{"formula": "SrCuFeF7", "sg": "C2/c, #15", "xc": "r2SCAN", "conventional cell volume [Å³]": 570.8, "number of atoms in the cell": 40}
{"formula": "Tl3VO4", "sg": "P6_3mc, #186", "xc": "r2SCAN", "volume of the unit cell (Z = 2) [Å³]": 333.8}
{"formula": "MnTi2O4", "sg": "Fd-3m, #227", "xc": "PET-OMat-S (machine-learned potential)", "cell volume V (Z = 8) [Å³]": 650.6}
{"formula": "Si2N2O", "sg": "Cmc2_1, #36", "xc": "r2SCAN", "unit cell volume (20 atoms) [Å³]": 237.4}